Simulation summary

Within r2SCAN, β-Na2ThF6 (10-10) (15.6 Å film) is found to have a calculated direct band gap of 7.292 eV. Within r2SCAN, NaCmTiO<sub>4</sub> (space group P4/nmm, #129) is found to have an avg. Bader vol. (Na) of 9.0 Å^3, a mean atomic basin volume of curium from Bader analysis of 16.5 Å^3, an avg. Bader vol. (Ti) of 7.0 Å^3 and an avg. Bader vol. (O) of 14.3 Å^3. Within r²SCAN+SOC, ScNbCo2Bi2 (space group Pmn21) is found to have a spin splitting ΔE<sub>VB</sub> of 19 meV, a k-linear spin-splitting coefficient of the valence band of 0.42 eV Å, a spin-splitting energy ΔE (CB) of 9 meV and a conduction band spin splitting parameter α<sub>c</sub> of 0.21 eV Å. Within r²SCAN+rVV10 with HSE06 band edges, CdZnTe2 (space group P3m1) is found to have a p-type limit of E<sub>F</sub> − E<sub>V</sub> of -0.51 eV and an n-type doping limit below the CBM of 0.05 eV.